ZrPdAgAl (F-43m, cubic) by DFT (r2SCAN) → D(EF) 0.37 per eV per atom
PbCo2(HPO3)3 (Cm) by hybrid DFT (HSE06) → calculated band gap Eg 4.51 eV
MnAl (P4/mmm, tetragonal), uniaxial strain ∥ [110]: -1.5% by BLYP → total magnetic moment per atom 1.12 μ_B/atom
Ga3As2Sb (P31m, trigonal), (10-10)-oriented surface, 12.3 Å thick film by TASK → surface electron affinity χ 3.35 eV
Mn5FeCo4 (P4/mmm, tetragonal) by DFT (r2SCAN) (remark: metallic, and in good metals electrons carry most of the heat) → Pugh ratio (K/G) 1.75, vl 6.15 km s⁻¹, S-wave velocity VS 3.50 km s⁻¹, mean sound speed 3.89 km s⁻¹, Debye temperature 508 K, minimum lattice thermal conductivity κ_min 1.4 W/mK
amorphous Ge35Ga18Te26Se21 by r2SCAN+rVV10 (remark: a learned potential made the glass) → average Z*(Ga) 2.49 e, average Z*(Ge) 1.38 e, average Z*(Se) -2.12 e, average Z*(Te) -1.78 e
Cu2ICl3 (Pm, monoclinic) by r2SCAN+rVV10 → in-plane me* 13 m_e, electron density-of-states effective mass 10 m_e, CB effective density of states at 300 K 8.2e+20 cm^-3, ΔE to next CB (same spin) 0.01 eV, effective mass of a hole (m*h) 1.1 m_e, in-plane hole effective mass m*h,∥ 0.85 m_e
BaCaCdSb2 (Cmc21), at 600 K by r2SCAN+rVV10 → κL,a 1.1 W/mK, lattice thermal conductivity along [010] 0.78 W/mK, c-axis phonon thermal conductivity kph 0.68 W/mK
Mg2HfPt (F-43m) by DFT (r2SCAN) → bulk modulus K 116 GPa
Hf2Pd (Fd-3m, cubic) by r2SCAN+rVV10 → density of states within about 0.4 eV of the Fermi energy 0.889 states/eV per atom
C11H12N4O3S (P-1, triclinic) by r2SCAN+rVV10 → formation energy relative to the convex hull 202 meV/atom, atomization energy per atom 4.87 eV atom⁻¹, density ρ 1.59 g/cm^3
KTmMgBr6 (P-31c, trigonal) by r2SCAN+rVV10 → me* in the ab plane 1.4 m_e, electron effective mass along c 7.2 m_e